DFT results

At the DFT-LDA level, hexagonal Al<sub>2</sub>NP (space group P-6m2) shows a unit cell volume (Z = 1) of 76.41 Å³ and a volume per atom of 19.10 Å³.

According to DFT-LDA, tetragonal cadmium arsenide CdAs<sub>2</sub> (space group I4<sub>1</sub>22) has a unit-cell volume of 286.7 Å³ and a number of atoms in the cell of 12.

According to HSE06+D3, monoclinic magnesium cadmium chloride Mg<sub>2</sub>CdCl<sub>6</sub> (space group C2/m) has a unit-cell volume of 405.0 Å³, a number of atoms in the cell of 18 and a volume per atom of 22.50 Å³.

At the DFT (PBEsol) level, Lu2S3 (space group R-3c) shows a unit cell volume (hexagonal axes) of 693.8 Å³, a number of formula units Z of 6 and a volume per atom of 23.13 Å³.

At the MACE-MPA-0 (machine-learned potential) level, rhombohedral NbTaLiNaO<sub>6</sub> (space group R3) shows a cell volume (hexagonal axes) of 355.3 Å³, a number of formula units Z of 3 and a volume per atom of 11.84 Å³.

At the HSE06 hybrid DFT level, Ge3Pb5 (space group R3m) shows a unit-cell volume (hexagonal axes, 24 atoms) of 821.1 Å³.

According to r2SCAN+D3(BJ)-ATM+SOC, rhombohedral cesium silver antimonide Cs<sub>3</sub>Ag<sub>3</sub>Sb<sub>2</sub> (space group R-3m) has a unit cell volume (hexagonal axes, Z = 3) of 880.0 Å³.

At the r2SCAN+rVV10 level, orthorhombic rubidium indium iodide RbInI<sub>2</sub> (space group Pnma) shows a unit cell volume of 697.3 Å³ and a number of formula units Z of 4.

At the PET-OMAD-S (machine-learned potential) level, TaZr3Mo3Al (space group R3) shows a unit cell volume (hexagonal axes) of 428.1 Å³ and a number of formula units Z of 3.

At the DFT (PBEsol) level, Sr2Pt7AlAs3 (space group I-4m2) shows a unit cell volume (Z = 2) of 474.0 Å³.

According to r2SCAN+rVV10, monoclinic CaN<sub>2</sub>H<sub>4</sub> (space group C2/m) has a volume of the conventional unit cell of 128.4 Å³ and a number of atoms in the cell of 14.

At the HSE06 hybrid DFT level, tetragonal CaMg<sub>2</sub>Cu<sub>2</sub> intermetallic (space group I4/mmm) shows a unit cell volume of 212.1 Å³ and a number of atoms in the cell of 10.

At the DFT (PBEsol) level, orthorhombic lead hafnium zirconium oxide Pb<sub>3</sub>HfZr<sub>2</sub>O<sub>9</sub> (space group Cmmm) shows a unit cell volume (30 atoms) of 424.1 Å³ and a volume per atom of 14.14 Å³.

According to r2SCAN+rVV10, trigonal In<sub>3</sub>Hf<sub>2</sub>CCl<sub>2</sub> (space group P-3m1) has a conventional cell volume (Z = 1) of 177.4 Å³.

At the DFT (PBEsol) level, cubic Zr<sub>3</sub>SiO<sub>8</sub> (space group P-43m) shows a volume of the conventional unit cell (12 atoms) of 125.8 Å³ and a volume per atom of 10.49 Å³.

At the r2SCAN meta-GGA level, monoclinic Mg<sub>2</sub>Au<sub>3</sub>Ag<sub>3</sub>Hg intermetallic (space group Cm) shows a volume of the unit cell of 320.9 Å³ and a number of atoms in the cell of 18.